First-principles data

MnPO3F [P63mc] by a learned potential, harmonic, on a structure that the potential relaxed and DFT didn't => ratio of the lowest phonon gap's upper edge to its lower (1 if there is no gap) by a learned potential 1.27, zero-point energy by a learned potential 86.2 meV per atom, vibrational entropy at 298 K by a learned potential 108.0 J/(mol K)
Zr2Ta3Si4 [P21/c] by PET-MAD corrected by r2SCAN, by thermodynamic integration => melting point 2621 K, heat of fusion by a potential corrected by DFT 501.3 kJ/mol, change of volume on melting by a potential corrected by DFT 9.0 %
LiBeSb [P63mc], element: Sb by PBEsol, harmonic => ratio of the lowest phonon gap's upper edge to its lower (1 if there is no gap) by PBEsol 1.46, zero-point energy by PBEsol 50.2 meV per atom, vibrational entropy at 298 K by PBEsol 73.8 J/(mol K), mean frequency of Sb's vibrations by PBEsol 120 cm⁻¹, mean force constant of Sb by PBEsol 129 N/m, root-mean-square displacement of Sb along one axis at 0 K by PBEsol 0.0365 Å
BaMg5Sb4 [I-4m2], element: Ba by PBEsol, harmonic => ratio of the lowest phonon gap's upper edge to its lower (1 if there is no gap) by PBEsol 1.18, zero-point energy by PBEsol 27.5 meV per atom, vibrational entropy at 298 K by PBEsol 392 J/(mol K), mean frequency of Ba's vibrations by PBEsol 53 cm⁻¹, mean force constant of Ba by PBEsol 26 N/m, root-mean-square displacement of Ba along one axis at 0 K by PBEsol 0.0507 Å